First-principles data

Compound & Symmetry & Method & Long-wavelength index of refraction & Clamped-ion dielectric permittivity ε(∞) & 589 nm refractive index & Δn (long-wavelength limit) & Birefringence (λ = 589 nm) & Abbe value \\
\hline
RbNaGa2Cl8 & R-3 & r2SCAN+rVV10 shifted to the HSE06 gap & 1.68 & 2.81 & 1.70 & 0.009 & 0.010 & 46 \\
Bi6Ti3MoO18 & P1 & r2SCAN shifted to the HSE06 gap & 2.42 & 5.85 & 2.52 & 0.073 & 0.090 & 18 \\